At the PBEsol level, Sr2AgO2Cl in R-3m shows a static k value of 7.6.

At the r2SCAN level, diindium trioxide in R-3 shows a static k value of 11.3.

According to r2SCAN+D3(BJ)-ATM, Na2Li2BaP2 in R-3m has a static k value of 15.1.

At the PBEsol level, Cd3BeSeTe3 in Pmm2 (remark: doubtful) shows a static k value of 11.2.